In₂PTe in P4/mmm was studied in DFT-r2SCAN, where its cell volume equals 102.0 Å³ and its number of formula units Z equals 1.